PdNi2Ta in I4/mmm by r²SCAN -> width of hyperbolic range 0.00 eV, mean interband ε2 from 800 to 2500 nm 16
Ag6ZrMg5 in Immm by r²SCAN -> width of hyperbolic range 0.00 eV, mean interband ε2 from 800 to 2500 nm 59
AlAu3Ba2 in Pmm2 by r²SCAN -> width of hyperbolic range 0.00 eV, mean interband ε2 from 800 to 2500 nm 30
LaPd2Ga in Pnma by r²SCAN -> width of hyperbolic range 0.00 eV, mean interband ε2 from 800 to 2500 nm 34
Sn2Zr8C3N3 in P-3m1 by r²SCAN -> width of hyperbolic range 0.00 eV, mean interband ε2 from 800 to 2500 nm 38
Pd2AsTe in P-6m2 by r²SCAN -> width of hyperbolic range 0.00 eV, mean interband ε2 from 800 to 2500 nm 53
AlCu5La6 in Cmmm by r²SCAN -> width of hyperbolic range 0.00 eV, mean interband ε2 from 800 to 2500 nm 35
Ba2Pd4ZnSb3 in P-4m2 by r²SCAN -> width of hyperbolic range 0.00 eV, mean interband ε2 from 800 to 2500 nm 24
AgScY4 in P4/mmm by r²SCAN -> width of hyperbolic range 0.00 eV, mean interband ε2 from 800 to 2500 nm 26
Ga2AgCu2Sc in P-3m1 by r²SCAN -> width of hyperbolic range 0.00 eV, mean interband ε2 from 800 to 2500 nm 47
Pd6La2Si3 in P-62m by r²SCAN -> width of hyperbolic range 0.00 eV, mean interband ε2 from 800 to 2500 nm 34
VNbTa2 in P4/mmm by r²SCAN -> width of hyperbolic range 0.00 eV, mean interband ε2 from 800 to 2500 nm 54
Zn7IrSr2 in P-4m2 by r²SCAN -> width of hyperbolic range 0.00 eV, mean interband ε2 from 800 to 2500 nm 44
BaSrPd2In2 in P-3m1 by r²SCAN -> width of hyperbolic range 0.00 eV, mean interband ε2 from 800 to 2500 nm 28
Bi5ZnSr2 in I4mm by r²SCAN+rVV10 -> width of hyperbolic range 0.00 eV, mean interband ε2 from 800 to 2500 nm 51
Ga5Au2Sr in Immm by r²SCAN -> width of hyperbolic range 0.00 eV, mean interband ε2 from 800 to 2500 nm 50
Sn5Ca4Ge2 in P2/m by r²SCAN -> width of hyperbolic range 0.00 eV, mean interband ε2 from 800 to 2500 nm 43
PdMgLa in Pmma by r²SCAN -> width of hyperbolic range 0.00 eV, mean interband ε2 from 800 to 2500 nm 42
Ga4Ca3 in Immm by r²SCAN -> width of hyperbolic range 0.00 eV, mean interband ε2 from 800 to 2500 nm 19
SrAuAl3 in I4mm by r²SCAN -> width of hyperbolic range 0.00 eV, mean interband ε2 from 800 to 2500 nm 25
Cu12Hf in I4/mmm by r²SCAN -> width of hyperbolic range 0.00 eV, mean interband ε2 from 800 to 2500 nm 56
YRuSb2 in P4/nmm by r²SCAN -> width of hyperbolic range 0.00 eV, mean interband ε2 from 800 to 2500 nm 42
In2Au5Ge2 in C2/m by r²SCAN -> width of hyperbolic range 0.00 eV, mean interband ε2 from 800 to 2500 nm 59
MgLa3 in I4/mmm by r²SCAN -> width of hyperbolic range 0.00 eV, mean interband ε2 from 800 to 2500 nm 54